Simulation summary

GeO2 (Fm-3m) by rigid-ion Morse (force field) -> unit cell volume (Z = 4) 107.3 Å³, volume per atom 8.943 Å³
Mo5 Ti3 (Amm2) by HSE06 hybrid DFT -> unit cell volume 250.3 Å³, number of atoms in the cell 16, volume per atom 15.64 Å³
As1 Cs1 Ge2 P2 Si1 (C2/m) by r²SCAN+rVV10 -> unit cell volume (Z = 4) 725.8 Å³, volume per atom 25.92 Å³
C<sub>7</sub>H<sub>9</sub>NO<sub>2</sub>S (P1) by rVV10 (remark: doubtful: the cell isn't fully relaxed) -> unit cell volume (40 atoms) 380.3 Å³
Sc4Bi3Te (Cmmm) by r2SCAN meta-GGA -> cell volume V (Z = 2) 427.7 Å³, volume per atom 26.73 Å³
Bi1 O4 Ru1 (C2/c) by r2SCAN meta-GGA -> cell volume V (24 atoms) 297.6 Å³, volume per atom 12.40 Å³
Al1 Cr2 Lu1 O6 (R3) by r²SCAN+rVV10 -> volume of the conventional unit cell (hexagonal axes) 305.0 Å³, number of atoms in the cell 30
NaLaSn2O6 (P4/mmm) by r2SCAN meta-GGA -> cell volume (Z = 1) 132.2 Å³
Ge1 Pt1 Si1 (Pmn2<sub>1</sub>) by DFT-LDA -> unit cell volume (6 atoms) 98.58 Å³
F12 Fe2 K1 Li2 Rb3 (R3m) by r2SCAN meta-GGA -> volume of the unit cell (hexagonal axes) 838.2 Å³, number of formula units Z 3
Ti2Sn3S5Se5 (P3m1) by rev-vdW-DF2 -> unit cell volume (Z = 1) 347.7 Å³
MgO (Pm-3m) by r2SCAN meta-GGA -> cell volume (Z = 1) 17.92 Å³, volume per atom 8.960 Å³
Ge1 Sc2 Se1 (I4<sub>1</sub>/amd) by r²SCAN+rVV10 -> unit-cell volume (16 atoms) 329.1 Å³, volume per atom 20.57 Å³
Ni2 O8 Rh3 (C2/m) by r²SCAN+U -> volume of the unit cell 282.6 Å³, number of formula units Z 2
Rh1 S4 V3 (C2/m) by r2SCAN meta-GGA -> unit-cell volume 247.7 Å³, number of formula units Z 2, volume per atom 15.48 Å³
Cu2CdSnTe4 (I-42m) by PET-OMAD-S (machine-learned potential) -> conventional cell volume 473.4 Å³, number of atoms in the cell 16
Hg1 S2 Se1 Zn2 (Cm) by MACE-MPA-0+D3(BJ) (machine-learned potential) -> volume of the unit cell (Z = 2) 269.1 Å³
RhCo3Ni2 (Amm2) by GGA-PBEsol -> cell volume (12 atoms) 132.4 Å³
La1 O8 V2 Y1 (I-4m2) by PW91 -> unit cell volume 348.9 Å³, number of formula units Z 2, volume per atom 14.54 Å³
CuPd(HCO<sub>3</sub>)(NO<sub>3</sub>)<sub>3</sub> (P2<sub>1</sub>) by r²SCAN+U+rVV10 -> cell volume V 471.2 Å³, number of atoms in the cell 38
TlNpBr6 (R-3) by r²SCAN+rVV10 -> volume of the unit cell (hexagonal axes) 854.6 Å³, number of atoms in the cell 24, volume per atom 35.61 Å³
Au3 W1 (Pmmn) by GGA-PBEsol -> unit cell volume 132.3 Å³, number of formula units Z 2, volume per atom 16.54 Å³
Fe1 Pt2 Zr5 (Pbam) by r2SCAN meta-GGA -> unit cell volume (16 atoms) 316.5 Å³
Cr2 Hg1 O4 (Fd-3m) by HSE06 hybrid DFT -> unit cell volume 651.3 Å³, number of formula units Z 8
Bi2 Ge1 Se6 Si1 (P31m) by r²SCAN+D3(BJ) -> unit-cell volume 277.3 Å³, number of formula units Z 1
Al3 Pt1 Sr1 (I4mm) by GGA-PBEsol -> unit cell volume (Z = 2) 204.2 Å³
Ag2 Hg1 Sb1 Te4 (I-42m) by r2SCAN meta-GGA -> cell volume (Z = 2) 556.5 Å³
Ca2NiAs2 (C2/m) by r2SCAN meta-GGA -> volume of the conventional unit cell (Z = 4) 430.8 Å³, volume per atom 21.54 Å³
HfTaO4 (P-4m2) by MACE-MPA-0 (machine-learned potential) -> cell volume 65.66 Å³, number of formula units Z 1
Li3VO4 (Pmn21) by GGA-PBE -> unit-cell volume 173.8 Å³, number of atoms in the cell 16
As6 Ba4 Bi1 Mn6 Sb1 (P4mm) by r2SCAN meta-GGA -> cell volume 458.3 Å³, number of formula units Z 1
Ge1 Ni2 Si1 (Pmn2<sub>1</sub>) by GGA-PBE -> conventional cell volume (8 atoms) 103.8 Å³, volume per atom 12.98 Å³